trigonal CoLaTeO6 (space group P-31c) was studied in r²SCAN+U, where its net magnetic moment equals 0.00 μB per formula unit.
cubic PdAsS (space group P213) was studied in DFT-PBE, where its net magnetic moment equals 0.00 μB per formula unit.
Within DFT (r2SCAN), orthorhombic AuCsO2 (space group Immm) is found to have a net magnetic moment of 0.00 μB per formula unit.
orthorhombic Ni2CoHoB2 (space group Cmmm) was studied in DFT (r2SCAN) (remark: 4f moments left out), where its net magnetic moment equals 0.00 μB per formula unit.
Within r²SCAN+rVV10, orthorhombic CsP (space group P212121) is found to have a net magnetic moment of 0.00 μB per formula unit.
orthorhombic Cu3PdZr4 (space group Pmm2) was studied in DFT (r2SCAN), where its net magnetic moment equals 0.00 μB per formula unit.
monoclinic MnK4O3I2 (space group P21/m) was studied in DFT (r2SCAN), where its net magnetic moment equals 0.00 μB per formula unit.
Within r²SCAN+rVV10, ZnZrNb2O8 (space group P2) is found to have a net magnetic moment of 0.00 μB per formula unit.